First-principles data

Zn₂Pt₃Ta (#123); r²SCAN-L; cell volume 91.00 Å³; number of formula units Z 1
IrNaS₂ (#164); r²SCAN+rVV10; unit cell volume 70.60 Å³; number of formula units Z 1
Mg₄CaBaSb₄ (#67); PET-MAD-S 1.6 (machine-learned potential); unit-cell volume 1174 Å³; number of formula units Z 4
Zn₄HgS₃Se₂ (#160); PBE; unit cell volume (hexagonal axes) 697.7 Å³; number of formula units Z 3; volume per atom 23.26 Å³
C14H14Cl2CuN2O2 (P-1); r²SCAN+rVV10; cell volume V 356.6 Å³; number of formula units Z 1
M'-yttrium tantalate (#13); PBE; cell volume V (12 atoms) 150.8 Å³
Cu₃Gd₁₁CeSrO₂₄ (#1); r2SCAN; volume of the unit cell (40 atoms) 554.8 Å³
Ca₂BaLi₄Si₂N₆ (#12); r2SCAN; unit cell volume 353.4 Å³; number of atoms in the cell 30; volume per atom 11.78 Å³
BiSbSe2Te (R3m); r²SCAN+rVV10; unit-cell volume (hexagonal axes) 449.6 Å³; number of atoms in the cell 15
GaTe (gallium(II) telluride) (#139); PBEsol; unit-cell volume 195.0 Å³; number of atoms in the cell 8
BaSrAg10 (Pmmm); r2SCAN; unit-cell volume 265.6 Å³; number of formula units Z 1
ZrOs2 (P63/mmc); PBE; cell volume V (Z = 4) 203.4 Å³
CSi₁₁ (#156); PBEsol; conventional cell volume (12 atoms) 220.3 Å³
A15 trivanadium silicide; HSEsol; unit cell volume (Z = 2) 98.64 Å³
NaCl (table salt); vdW-DF3-opt2; unit cell volume 174.9 Å³; number of atoms in the cell 8
NiLuLiGe (#216); r2SCAN; volume of the unit cell (16 atoms) 234.3 Å³; volume per atom 14.64 Å³
AgCa₂N (#63); PET-OMAD-S (machine-learned potential); conventional cell volume (Z = 4) 314.3 Å³; volume per atom 19.64 Å³
Ta₂Sr₄O₉ (#150); HSE06; unit cell volume 225.0 Å³; number of formula units Z 1
Mg3Nb6O11 (P-3m1); r2SCAN; conventional cell volume (Z = 1) 236.6 Å³
AuInO2 (R-3m); r2SCAN; cell volume (hexagonal axes) 177.8 Å³; number of formula units Z 3; volume per atom 14.82 Å³
LaOBiS2 (P4/nmm); PBE+D3(BJ); volume of the conventional unit cell (10 atoms) 224.6 Å³; volume per atom 22.46 Å³
Sc₄Te₃Se (#221); r2SCAN; unit cell volume 195.3 Å³; number of atoms in the cell 8
BaAl2Se2Te2 (Cccm); mBEEF; unit cell volume (28 atoms) 950.7 Å³
Ag₃CuCs₄O₄ (#42); LDA; unit cell volume (48 atoms) 1178 Å³
W₂CuO₆ (#155); r2SCAN; unit cell volume (hexagonal axes, Z = 3) 311.6 Å³
AgAuCl₆ (#149); SevenNet-0 (machine-learned potential); unit cell volume (Z = 1) 203.8 Å³
In₂AgSn₂Co₃ (#160); PBEsol; conventional cell volume (hexagonal axes) 392.3 Å³; number of formula units Z 3
In3GaAl2P6 (C222); MS0; cell volume V 553.6 Å³; number of formula units Z 2; volume per atom 23.07 Å³
Pd₂WHfSi₂ (#31); SevenNet-0 (machine-learned potential); unit cell volume (12 atoms) 183.4 Å³
wurtzite-stannite Cu₂MnSiS₄; HSE06; unit cell volume (Z = 2) 302.2 Å³
BaTiO₃ (barium titanium oxide) (#160); r2SCAN; unit-cell volume (hexagonal axes, 15 atoms) 403.1 Å³
Mn3Pt (Pm-3m); r2SCAN (remark: doubtful); cell volume V 60.74 Å³; number of formula units Z 1